DFT results

compound  space group  case  functional  result
GeV2Se5  Pm  -  r2SCAN+rVV10  ΔHf -0.71 eV per atom
Tl3BS3  P21/m  S on B's site, in the growth that favours it most  r2SCAN with HSE06 band edges  defect formation enthalpy with the Fermi energy at midgap 0.74 eV